| Formula | Symmetry | Case | Theory | Remark | Result |
|---|---|---|---|---|---|
| AuSCl₃ | C2/c | - | r²SCAN+rVV10 | - | mean Bader charge (Au) 0.64 e; mean Bader charge (S) 0.25 e; mean Bader charge (Cl) -0.30 e |
| Ga₃Au₆La₂ | R3̄c | - | DFT-r2SCAN | - | electrons per atom (filled shells, Ga 4s) 1.2; band centre from the Fermi level (filled shells, Ga 4s) -7.08 eV; electrons per atom (filled shells, Ga 4p) 2.5; band centre from the Fermi level (filled shells, Ga 4p) -3.77 eV |
| F-43m GaAs(110) on Amm2 BaTiO3(010) | - | - | r²SCAN+rVV10 with HSE06 band edges | - | valence offset (film less substrate) 3.46 eV; conduction offset (film less substrate) 1.25 eV |
| CuNi₂Nb | Pmmn | - | DFT-r2SCAN | - | elastic constant (C11) 350 GPa; elastic constant (C12) 132 GPa; elastic constant (C13) 144 GPa; elastic constant (C22) 347 GPa; elastic constant (C23) 161 GPa; elastic constant (C33) 353 GPa |
| Ni3(PO4)2·8H2O | C2/m | at 300 K | r²SCAN+U+rVV10 | - | lattice thermal conductivity within one 100 nm grain (a) 3.7 W/(m K); lattice thermal conductivity within one 100 nm grain (b) 1.7 W/(m K); lattice thermal conductivity within one 100 nm grain (c) 5.9 W/(m K) |
| Sr(ClO₄)₂·4H₂O | P1̄ | - | r²SCAN+rVV10 | - | electrons per atom (filled shells, H 1s) 0.3; band centre from the valence band top (filled shells, H 1s) -6.13 eV; electrons per atom (filled shells, Cl 3p) 1.4; band centre from the valence band top (filled shells, Cl 3p) -7.17 eV; electrons per atom (filled shells, O 2p) 4.8; band centre from the valence band top (filled shells, O 2p) -2.72 eV |
| Ti₂Rb₃Cl₉ | Cmc2₁ | - | r²SCAN+U+rVV10 | has imaginary modes; without LO-TO splitting | top optical phonon 381 cm-1 |
| CoMo₂ | I4/mcm | - | DFT-PBEsol | - | lowest optical phonon at the zone centre (negative if imaginary) 109.5 cm⁻¹ |
| Ga₂ZnSe₄ | P4̄2m | - | DFT-r2SCAN | - | mean electron mass 0.17 m_e |
| Ga₂CuRh₄Y | P4/mmm | - | DFT-r2SCAN | - | permittivity at 633 nm (ε1) 6.7; permittivity at 633 nm (ε2) 23 |
| SmNiGe3 | Cmmm | - | DFT-r2SCAN | - | states at the Fermi level per eV per atom of its element (Sm 5d) 0.42; states at the Fermi level per eV per atom of its element (Ni 3d) 0.31; states at the Fermi level per eV per atom of its element (Ge 4s) 0.020; states at the Fermi level per eV per atom of its element (Ge 4p) 0.15 |
| Zn₃Pt₄PdLa₂ | P4̄m2 | - | DFT-r2SCAN | - | states at Fermi level with spin-orbit coupling 0.40 per eV per atom |
| Zn₆PdV | P4/mmm | double counting: fixed, bands: r2scan, kelvin: 600 | r²SCAN+DMFT at 600 K with a fixed double counting, paramagnetic | - | paramagnet's gap by DMFT 0.0 eV; paramagnet's largest lasting local moment along one axis by DMFT 1.55 μB; largest instantaneous local moment along one axis by DMFT 2.46 μB |
| C₈H₁₁ClCuN₂O₃S | P1̄ | - | r²SCAN+rVV10 | - | other spins edge below the valence band top 0.07 eV; other spins edge above the conduction band bottom 1.59 eV |
| NbV2Mn3Al6 | Imm2 | - | DFT-PBEsol | doubtful: the gap is so narrow that the bands may be inverted | hole mass (harmonic mean over directions) 0.698 m_e |
| AlY₂Si₃ | Fmmm | - | DFT-r2SCAN | - | width of hyperbolic range 0.00 eV; mean interband ε2 from 800 to 2500 nm 38 |